Formula & Symmetry & Case & Functional & Remark & Result & observed \\
\hline
ordered Hf0.5Ti0.5Te2 & C2/m, #12 & - & BEEF-vdW & - & average DOS within approximately ±0.2 eV of the Fermi level 0.377 states/eV per atom & - \\
Zr2TaRh & P4/mmm, #123 & - & hybrid DFT (HSE06) & - & enthalpy of formation -0.46 eV per atom & - \\
Ba2SrAl2As4 & C2/m, #12 & - & r2SCAN with spin–orbit coupling & The undoped crystal's own electrons and holes change the coefficient by 10 μV/K or more up to 10¹⁸ per cm³ at 600 K and up to 10¹⁹ at 900 K, and the second set's often at heavier doping and lower temperature too. Those values, of which some even have their sign reversed, hang on the gap, and on giving electrons and holes the same relaxation time. r2SCAN usually makes a gap too narrow. HSE06 gives these bands a gap of 0.76 eV & thermoelectric power of the undoped crystal at 300 K -311 μV K⁻¹; thermoelectric power of the undoped crystal at 600 K -179 μV K⁻¹; thermoelectric power of the undoped crystal at 900 K -146 μV K⁻¹ & - \\
Rb2TeS2 & Cmc21, #36 & - & B3PW91 & - & calculated minimum direct energy gap 2.374 eV & - \\
Ca2MgAs2 & Cmc21 & interstitial Ca & r2SCAN+rVV10 with HSE06 band edges & further charges may be stable & N_unpaired (q = +2) 0.00; N_unpaired (q = +1) 1 & - \\
La3CoSb & Pm-3m, #221 & - & r2SCAN+rVV10 & - & imaginary part of the interband dielectric function at 0.5 eV 69; imaginary part of the interband dielectric function at 0.75 eV 39; imaginary part of the interband dielectric function at 1 eV 30; imaginary part of the interband dielectric function at 1.25 eV 20; imaginary part of the interband dielectric function at 1.5 eV 16; imaginary part of the interband dielectric function at 2 eV 11 & - \\
BaZn(CO3)F2 & P63/m & Li on Zn's site & hybrid DFT (HSE06) & further charges may be stable & acceptor level (0/1−) above Ev 0.81 eV; acceptor level (0/1−) below Ec 6.34 eV & - \\
Si8O17 & Imm2 & - & DFT (r2SCAN) & - & magnetic moment per atom 0.00 μB/atom & - \\
GeAsTe3 & P-31m, #162 & - & r2SCAN+rVV10 & - & volume 30.5 Å3/atom & - \\
BaBiNpO2 & P1, #1 & - & r2SCAN+rVV10 & - & net spin magnetic moment including spin–orbit interaction 3.12 μB per formula unit & - \\
LaCuSe2 & P21/c, #14 & copper-site vacancy (V_Cu) & hybrid DFT (HSE06) & - & acceptor level (0/1−) above Ev 0.02 eV; acceptor level (0/1−) below Ec 1.71 eV & - \\
Rb3AuPo & P63/m, #176 & - & r2SCAN+rVV10 & - & calculated Eg^SOC 0.00 eV & - \\
Al4As3Bi & Amm2, #38 & - & DFT (r2SCAN) & - & volume 25.0 Å3/atom & - \\
bismuthinite (bismuth trisulfide) & Pnma, #62 & conduction electrons & HSE06 with spin–orbit coupling & - & maximum PF/τ at 300 K 4.8 ×10¹⁰ W/(m K² s); maximum PF/τ at 600 K 10 ×10¹⁰ W/(m K² s); maximum PF/τ at 900 K 15 ×10¹⁰ W/(m K² s) & - \\
Ca6Sc15Th2HfO32 (101) surface & Pm, #6 & - & DFT (r2SCAN) & - & E_surf 1.14 J/m2 & - \\
SrSn3S4 & Pm, #6 & nitrogen-for-sulfur substitution (N_S), on the 1b lattice site at 0.82, 0.5, 0.46 & hybrid DFT (HSE06) & - & acceptor level (0/1−) above Ev 0.00 eV; acceptor level (0/1−) below Ec 1.08 eV & - \\
WReSi2 & P-6m2 & (11-24) surface & DFT (r2SCAN) & - & vacuum work function 4.78 eV & - \\
Mg6ZnVO8 & P4/mmm, #123 & - & r2SCAN+U shifted to the HSE06 gap & - & real part of the refractive index at 589 nm with the electric field perpendicular to c 1.85; refractive index nc at 589 nm 1.83 & - \\
ErBi2O4Cl & P4/mmm, #123 & conduction electrons & r2SCAN with spin–orbit coupling & - & S at carrier concentration 1e+18 cm⁻³ and T = 300 K -346 μV K⁻¹; S at carrier concentration 1e+19 cm⁻³ and T = 300 K -163 μV K⁻¹; S at carrier concentration 1e+20 cm⁻³ and T = 300 K -46 μV K⁻¹ & - \\
PbHgS2 & P3m1, #156 & - & DFT (r2SCAN) & - & enthalpy of formation -0.30 eV per atom & - \\
Mg5ZnO6 & P-3m1, #164 & under biaxial strain of +2.25% in the (0001) plane & hybrid DFT (HSE06) & - & calculated minimum direct energy gap 5.153 eV & - \\
CsCl-type TlI & Pm-3m & - & hybrid DFT (HSE06) & - & calculated direct band gap 2.71 eV & TlI (Cmcm): band gap = 2.79 eV \\
C13H13NO2S & P-1, #2 & - & r2SCAN+rVV10 shifted to the HSE06 gap & - & index of refraction at 16° to the a-axis for a wavelength of 589 nm 1.56; refractive index at 589 nm for light polarized at 34° to b 1.86; principal refractive index at 589 nm (axis inclined 47° to c) 2.22 & - \\
RbK2RhCl6 & Pmmn & - & r2SCAN+rVV10 & - & shortest Rh–Cl bond length 2.34 angstrom; shortest K–Cl bond length 3.09 angstrom; shortest Rb–Cl bond length 3.13 angstrom & - \\